Calculations on AgF6Ti [P-1] with r2SCAN+U yield a unit-cell volume (Z = 1) of 111.0 Å³ and a volume per atom of 13.88 Å³.
Calculations on RaBaGaTaO6 [F-43m] with r2SCAN yield a unit-cell volume of 535.2 Å³ and a number of atoms in the cell of 40.
Calculations on C5Co5NaY4 [P42/m] with r2SCAN yield a unit-cell volume of 462.0 Å³ and a number of formula units Z of 2.
With PBE, we obtain for MgCdW3N6 [R3] a unit-cell volume (hexagonal axes, 33 atoms) of 382.8 Å³ and a volume per atom of 11.60 Å³.
With r2SCAN, we obtain for InN2Zr [Imma] a unit-cell volume of 402.3 Å³, a number of atoms in the cell of 32 and a volume per atom of 12.57 Å³.
Calculations on stannic oxide (SnO2) [Fd-3m] with TPSS yield a unit-cell volume (24 atoms) of 713.2 Å³.
With PET-OMat-S (machine-learned potential), we obtain for LiCuO2 [P3m1] a unit-cell volume (4 atoms) of 38.82 Å³.
With PET-OMAD-S (machine-learned potential), we obtain for Mo2TaTi [Imm2] a unit-cell volume (8 atoms) of 127.3 Å³.
Calculations on Ir7Ta [P4/mmm] with r2SCAN yield a unit-cell volume (40 atoms) of 580.4 Å³.
With r2SCAN, we obtain for Th2SiH2S [P-6m2] a unit-cell volume of 109.9 Å³ and a number of formula units Z of 1.
With r2SCAN, we obtain for AuS4Ta2 [Imm2] a unit-cell volume (Z = 2) of 298.3 Å³ and a volume per atom of 21.31 Å³.
With PBEsol, we obtain for AgNaSiTe4Zn [I-4] a unit-cell volume of 491.8 Å³ and a number of formula units Z of 2.
Calculations on AuCu4Gd [F-43m] with r2SCAN yield a unit-cell volume of 357.4 Å³ and a number of atoms in the cell of 24.
With r2SCAN+D3(BJ), we obtain for GaInS3 [Cmc21] a unit-cell volume (Z = 4) of 444.6 Å³ and a volume per atom of 22.23 Å³.
With PBEsol, we obtain for clinopyroxene MgGeO3 [C2/c] a unit-cell volume (Z = 8) of 438.0 Å³ and a volume per atom of 10.95 Å³.
Calculations on Pt2Rh3 [R-3m] with r2SCAN yield a unit-cell volume (hexagonal axes, 15 atoms) of 216.3 Å³ and a volume per atom of 14.42 Å³.